Calculated properties

formula, space group, method, remark, result
Al2InP3, "Immm, no. 71", LDA, -, unit-cell volume (12 atoms) 206.3 Å³
Al4CoNi4Ti, "Cm, no. 8", r2SCAN+rVV10, -, unit cell volume (Z = 2) 238.0 Å³; volume per atom 11.90 Å³
Ta3CN, P3m1, r²SCAN, -, volume of the unit cell 62.85 Å³; number of atoms in the cell 5; volume per atom 12.57 Å³
rocksalt OZr, "Fm-3m, no. 225", PET-OMat-S (machine-learned potential), -, unit cell volume 97.59 Å³; number of formula units Z 4
L12 Fe3Ga, Pm-3m, LDA, -, volume of the conventional unit cell (4 atoms) 45.46 Å³; volume per atom 11.36 Å³
CrIr, "P63/mmc, no. 194", r²SCAN, -, cell volume 55.08 Å³; number of formula units Z 2
SrMgZnGa2, I-4m2, MACE-MPA-0 (machine-learned potential), -, cell volume (Z = 2) 228.2 Å³
Co3Pb2SnTh3, "Amm2, no. 38", PET-OMat-S (machine-learned potential), -, volume of the conventional unit cell (18 atoms) 395.6 Å³
HfMgPtZn, "P42/mmc, no. 131", GGA-PBEsol, -, unit cell volume 134.1 Å³; number of atoms in the cell 8
δ-AlHO2, "Pmn21, no. 31", PET-MAD-S 1.6 (machine-learned potential), -, unit cell volume 56.53 Å³; number of atoms in the cell 8; volume per atom 7.066 Å³
Al2As8Ga3In3, "R3m, no. 160", GGA-PBEsol, -, "cell volume (hexagonal axes, 48 atoms) 1187 Å³"
Al2GaMoTe6, "P1, no. 1", r2SCAN+rVV10, -, volume of the unit cell (Z = 8) 2438 Å³; volume per atom 30.48 Å³
BiIn3Te2, I4/mmm, vdW-DF-cx, -, volume of the unit cell 356.4 Å³; number of formula units Z 2; volume per atom 29.70 Å³
BInN2, "P-6m2, no. 187", BEEF-vdW, doubtful: it relaxed to a cell whose proportions differ from the given one's by over 8%, unit cell volume 68.86 Å³; number of formula units Z 1
MoN2Nb, "P63/mmc, no. 194", GGA-PBE, -, unit-cell volume (Z = 2) 83.26 Å³
Cd2Si2PAs3, C2, HSE06, -, unit cell volume (16 atoms) 371.7 Å³
Li2SbSe3, "P-1, no. 2", r²SCAN, -, cell volume V (Z = 2) 299.4 Å³
ReS4V, "P-6m2, no. 187", PBE+D3(BJ), -, volume of the conventional unit cell 97.06 Å³; number of atoms in the cell 6
Cd6O10Pr2, "Cmc21, no. 36", r²SCAN, -, volume of the conventional unit cell 1001 Å³; number of atoms in the cell 72
IrNi6W, "Fmmm, no. 69", r²SCAN, -, conventional cell volume 370.9 Å³; number of atoms in the cell 32; volume per atom 11.59 Å³
C3Ca20O42Si8, "P1, no. 1", r²SCAN, -, unit cell volume 971.6 Å³; number of formula units Z 1
BaCaSeTe, "P21/m, no. 11", PET-OMAD-S (machine-learned potential), -, conventional cell volume 264.0 Å³; number of formula units Z 2
NbSn2Ti, "Pmm2, no. 25", r²SCAN, -, cell volume (44 atoms) 887.0 Å³
orthorhombic LaScO3, Pnma, revPBE+D3, -, unit cell volume (20 atoms) 265.2 Å³
FIrS, "P41, no. 76", r2SCAN+rVV10, -, unit-cell volume 179.3 Å³; number of formula units Z 4; volume per atom 14.94 Å³
K3Mo10O30, C2/m, BLYP, -, cell volume V 1348 Å³; number of formula units Z 2
Zn15Sn16GeAs8P24, P1, r2SCANh, -, cell volume V (64 atoms) 1493 Å³
As3Ba2CuPt4, "P-4m2, no. 115", r²SCAN, -, unit cell volume 205.5 Å³; number of formula units Z 1
AgAuRh8, "P2/m, no. 10", HSE03, -, unit cell volume 142.7 Å³; number of formula units Z 1
Sc8Ti9WB36, R-3m, r²SCAN, -, unit cell volume (hexagonal axes) 1476 Å³; number of formula units Z 3
La6MoO12, R-3, r2SCAN+rVV10, -, "volume of the unit cell (hexagonal axes, 57 atoms) 902.9 Å³; volume per atom 15.84 Å³"
HfO8Si3, "Fmm2, no. 42", MACE-MPA-0 (machine-learned potential), -, volume of the unit cell (Z = 4) 994.1 Å³